Computed values

* CsPdCl3 (Ibam): r²SCAN + SOC (remark: The undoped crystal's own electrons and holes change the coefficient by 10 μV/K or more up to 10¹⁸ per cm³ at 900 K, and the second set's often at heavier doping and lower temperature too. Those values hang on the gap, and on giving electrons and holes the same relaxation time. r2SCAN usually makes a gap too narrow. HSE06 gives these bands a gap of 3.05 eV; The holes are so heavy that they may hop rather than move in bands, which the calculation assumes) electrical conductivity per relaxation time σ/τ of the undoped material at 900 K 0.00021 ×10¹⁸ per Ω m s
* orthorhombic AgBiSCl2 (#63): HSE06 + SOC intrinsic σ/τ along the a axis at 900 K 0.00094 ×10¹⁸ per Ω m s, σ_b/τ (undoped, 900 K) 0.00023 ×10¹⁸ per Ω m s, undoped electrical conductivity over relaxation time along the c axis at 900 K 0.00057 ×10¹⁸ per Ω m s
* hexagonal Ca3As2P (#189): r²SCAN + SOC (remark: The undoped crystal's own electrons and holes change the coefficient by 10 μV/K or more up to 10¹⁹ per cm³ at 300 K, up to 10²⁰ at 600 K and up to 10²⁰ at 900 K, and the second set's often at heavier doping and lower temperature too. Those values, of which some even have their sign reversed, hang on the gap, and on giving electrons and holes the same relaxation time. r2SCAN usually makes a gap too narrow. HSE06 gives these bands a gap of 0.37 eV) electrical conductivity per relaxation time σ/τ of the undoped material at room temperature 0.45 ×10¹⁸ per Ω m s, electrical conductivity per relaxation time σ/τ of the undoped material at 600 K 2.9 ×10¹⁸ per Ω m s, electrical conductivity per relaxation time σ/τ of the undoped material at 900 K 7.3 ×10¹⁸ per Ω m s
* monoclinic SbAsTe3 (#12): r²SCAN + SOC (remark: The undoped crystal's own electrons and holes change the coefficient by 10 μV/K or more up to 10¹⁸ per cm³ at 300 K, up to 10¹⁹ at 600 K and up to 10²⁰ at 900 K, and the second set's often at heavier doping and lower temperature too. Those values, of which some even have their sign reversed, hang on the gap, and on giving electrons and holes the same relaxation time. r2SCAN usually makes a gap too narrow. HSE06 gives these bands a gap of 0.35 eV) electrical conductivity per relaxation time σ/τ of the undoped material at room temperature 0.093 ×10¹⁸ per Ω m s, electrical conductivity per relaxation time σ/τ of the undoped material at 600 K 1.4 ×10¹⁸ per Ω m s, electrical conductivity per relaxation time σ/τ of the undoped material at 900 K 4.5 ×10¹⁸ per Ω m s